First-principles data

AgNCO [P21/m], -3% uniaxial strain along [100] / r²SCAN+D3(BJ) / longest Ag–X distance (X = first-shell neighbor): 2.115 Å / average transverse strain: 0.769 %